Y3Ru3Zn (Cmcm, orthorhombic)
functional: r²SCAN
average Y Bader charge: 1.57 e
average Ru Bader charge: -1.48 e
average Zn Bader charge: -0.28 e

BaAl2 (Fd-3m, cubic)
functional: r²SCAN
intraband plasma frequency Ωp: 4.9 eV
⟨v_F²⟩^(1/2): 0.69 ×10⁶ m/s
D(EF) including both spins: 0.49 per eV per atom
electron-phonon coupling parameter λep: 0.65
transport electron-phonon coupling constant: 0.66
energy below which phonons contribute 50% of the transport coupling constant λtr: 14 meV

Pt2Zn3Sn2 (P63/mmc)
functional: r²SCAN
enthalpy of formation: -0.5 eV atom⁻¹

CrPt5 (P4/mmm, tetragonal)
functional: PBEsol
density: 19.79 g cm⁻³
mean distance to the closest neighbouring atom: 2.655 Å
unit-cell edge length a: 2.708 Å
unit-cell parameter c: 11.75 Å
mean bond length between the Pt site and its 12 nearest neighbours: 2.749 Å

monoclinic zirconia (P21/c, monoclinic), substitutional Y impurity at the Zr site adjacent to a vacancy on the O sublattice (Y_Zr–V_O)
functional: PBE0
binding energy of the complex for Y_Zr′ + V_O^{••} -> (Y_Zr–V_O)^{•} (energy cost of separating the pair): 0.64 eV
binding energy of the complex for Y_Zr′ + V_O^{•} -> (Y_Zr–V_O)^{×} (energy cost of separating the pair): 0.42 eV
binding energy of the complex for Y_Zr′ + V_O^{×} -> (Y_Zr–V_O)′ (energy cost of separating the pair): -0.03 eV

Zr3NiIr2Zn3 (P-62m, hexagonal)
functional: r²SCAN
mean Zr Bader volume: 13.6 Å3
mean Ni Bader volume: 15.7 Å3
mean Ir Bader volume: 23.9 Å3
mean Zn Bader volume: 14.8 Å3

CaSn(CO3)2 (R-3, rhombohedral)
functional: r²SCAN
single-crystal elastic constant C11: 137 GPa
single-crystal elastic constant C12: 66.1 GPa
single-crystal elastic constant C13: 62.0 GPa
single-crystal elastic constant C33: 76.4 GPa
single-crystal elastic constant C44: 27.8 GPa
single-crystal elastic constant C14: 16.7 GPa

anatase (titanium dioxide), substitutional Mg impurity at the Ti site adjacent to a substitutional Y impurity at the Ti site (Mg_Ti–Y_Ti)
functional: HSE06
remark: the host may rearrange around Mg_Ti–Y_Ti(0)
binding energy of the complex for Mg_Ti^{×} + Y_Ti^{×} -> (Mg_Ti–Y_Ti)^{×} (energy cost of separating the pair): 0.92 eV

a-La2O3-HfO2-Al2O3 (molar ratio 45.7:45:9.3)
functional: r2SCAN+rVV10
remark: a learned potential made the glass
density: 6.83 g cm⁻³

PbTiTeO6 (P-31c, trigonal)
functional: r²SCAN
calculated minimum direct band gap: 1.73 eV
calculated band gap in the presence of spin-orbit coupling: 1.70 eV

β-MoTe2(001) grown on spinel ZnRh2O4(111)
functional: r2SCAN+rVV10
minimum interfacial distance: 2.58 Å
interfacial dipole: 0.393 eV

AgTlO2 (C2/m, monoclinic)
functional: mBEEF
average volume per atom: 17 Å^3/atom